formula, symmetry, method, result
TbCu4In, F-43m, DFT-r2SCAN, Tb-5d N(EF) per eV per Tb atom 0.058; Cu-3d N(EF) per eV per Cu atom 0.010; In-5s N(EF) per eV per In atom 0.00; In-5p N(EF) per eV per In atom 0.080
Mg5PdAg2, Pbam, DFT-r2SCAN, hyperbolic bandwidth 0.00 eV; average interband contribution to Im(ε) in the 800–2500 nm range 26